Computed values

According to r2SCAN+rVV10, tetragonal Ag1 Cu2 Se4 Ta1 in P4̄2m has a unit cell volume (Z = 1) of 193.4 Å³ and a volume per atom of 24.18 Å³.
At the PET-MAD-S 1.6 (machine-learned potential) level, wurtzite MgSe shows a unit cell volume of 105.6 Å³ and a number of atoms in the cell of 4.
According to r2SCAN, tetragonal Ba1 O3 Ti1 in I4/m has a unit cell volume of 610.5 Å³, a number of atoms in the cell of 40 and a volume per atom of 15.26 Å³.
At the HISS level, tetragonal Mg1 S2 Zn1 in I4̄2d shows a unit cell volume of 336.3 Å³ and a number of formula units Z of 4.
At the SG4 level, orthorhombic Pt1 Ta1 in Pmma shows a unit cell volume of 63.78 Å³ and a number of atoms in the cell of 4.
According to PET-OMat-S (machine-learned potential), TiTaO4 in I41md has a unit cell volume of 275.9 Å³ and a number of formula units Z of 4.
At the LDA level, tetragonal Ca1 O6 Sn2 Zn3 in P4mm shows a unit cell volume (Z = 1) of 181.7 Å³.
According to r2SCAN, TiTa2Ir9 in P4/mmm has a unit cell volume (12 atoms) of 175.7 Å³.
According to SCAN+rVV10, tetragonal Ag2 Cd1 Sn1 Te4 in I4̄2m has a unit cell volume of 527.1 Å³, a number of formula units Z of 2 and a volume per atom of 32.94 Å³.
At the HSE06 level, Sc8Te7Se5 in P1 shows a unit cell volume of 553.1 Å³ and a number of formula units Z of 1.
At the HSEsol level, triclinic Ca1 Cd8 Se4 Te12 Zn7 in P1 shows a unit cell volume (Z = 1) of 961.0 Å³.
According to HSE06, orthorhombic Hg3 Mg1 S2 Se2 in Cmm2 has a unit cell volume of 430.0 Å³ and a number of formula units Z of 2.
According to r2SCAN, orthorhombic Cd3 Mg2 Te5 in Imm2 has a unit cell volume of 693.1 Å³ and a number of formula units Z of 2.
According to MACE-MPA-0 (machine-learned potential), Cd2YBiO6 in R3 has a unit cell volume (hexagonal axes) of 434.3 Å³ and a number of atoms in the cell of 30.
At the revPBE level, wurtzite MgTe in P6₃mc shows a unit cell volume (4 atoms) of 141.3 Å³.
According to PBEsol, rhombohedral Ga1 In1 O6 Sn1 Sr1 in R3 has a unit cell volume (hexagonal axes) of 377.7 Å³ and a number of formula units Z of 3.
At the MACE-MPA-0+D3(BJ) (machine-learned potential) level, rhombohedral Ga1 O3 Sc1 in R3̄c shows a unit cell volume (hexagonal axes, 30 atoms) of 312.1 Å³.
At the rev-vdW-DF2 level, orthorhombic Ge1 O3 Pb1 in Pmmn shows a unit cell volume (10 atoms) of 144.2 Å³.
At the r2SCAN level, rhombohedral C1 O3 Pb1 in R3̄c shows a unit cell volume (hexagonal axes) of 445.8 Å³ and a number of formula units Z of 6.
According to PBEsol, orthorhombic Cu1 O3 Sr2 in Immm has a unit cell volume (Z = 2) of 170.2 Å³ and a volume per atom of 14.18 Å³.
According to WC, tetragonal As1 Ti1 in P4/nmm has a unit cell volume of 66.39 Å³, a number of formula units Z of 2 and a volume per atom of 16.60 Å³.
According to r2SCAN, monoclinic In1 La8 Mg2 in C2/m has a unit cell volume of 755.7 Å³, a number of formula units Z of 2 and a volume per atom of 34.35 Å³.
At the r2SCAN+SOC level, MgYCu3Ag in R3m shows a unit cell volume (hexagonal axes) of 297.5 Å³ and a number of formula units Z of 3.
According to PBEsol+D3(BJ), Ga5P4Sb in I-4m2 has a unit cell volume (20 atoms) of 428.5 Å³ and a volume per atom of 21.43 Å³.